Computed values

AlRb6Sb3 in P21/m / r²SCAN+rVV10 / effective electron mass along a*: 0.19 m0 / effective mass of electrons along the crystallographic c axis: 0.22 m0 / electron effective mass along b: 0.45 m0
Rb3NbPo2Se2 in Fmm2 / r²SCAN+rVV10 / electron effective mass along b: 0.66 m0 / electron effective mass along a: 1.3 m0 / effective mass of electrons along the crystallographic c axis: 1.9 m0
CdAg2Br2Cl2 in Pmn21 / r²SCAN+rVV10 / effective mass of electrons along the crystallographic c axis: 0.27 m0 / electron effective mass along b: 0.36 m0 / electron effective mass along a: 0.43 m0
CaKP3O9 in Pnma / DFT-r2SCAN / electron effective mass along b: 0.56 m0 / effective mass of electrons along the crystallographic c axis: 0.58 m0 / electron effective mass along a: 0.62 m0
RbBa2CrCl8 in P-1 / r²SCAN+U+rVV10 / conduction-band effective mass at 14° from [1−11]: 33 m0
SnGaF4 in C2/m / DFT-r2SCAN / electron effective mass along b: 0.82 m0 / electron effective mass along a direction 16° from [100]: 0.93 m0 / electron m* at 16° relative to the a–b plane normal: 1.2 m0
KAg2AsSe3S in Cm / r²SCAN+rVV10 / electron effective mass along b: 0.18 m0 / electron m* at 4° relative to the a–b plane normal: 0.22 m0 / electron effective mass along a direction 4° from [100]: 0.26 m0
Cs2ZrP2O8 in P-3m1 / DFT-r2SCAN / in-plane (ab) electron effective mass: 0.92 m0
CdAg2SiSe2S2 in C2 / DFT-r2SCAN / electron effective mass along b: 0.17 m0 / conduction-band effective mass at 10° from the c axis: 0.18 m0 / electron effective mass m* along a direction tilted 10° from the reciprocal axis a*: 0.21 m0
LaKSe4 in P4/nbm / r²SCAN+rVV10 / in-plane (ab) electron effective mass: 0.38 m0 / effective mass of electrons along the crystallographic c axis: 5.0 m0
VFrS3 in P-1 / r²SCAN+rVV10 / electron effective mass along a direction 2° from [100]: 2.4 m0 / conduction-band effective mass at 17° to the b direction: 16 m0 / electron m* at 3° relative to the a–b plane normal: 46 m0
V2NpLi3Se6 in P-1 / DFT-r2SCAN / conduction-band effective mass at 16° to the b direction: 12 m0 / electron effective mass m* along a direction tilted 8° from the reciprocal axis a*: 15 m0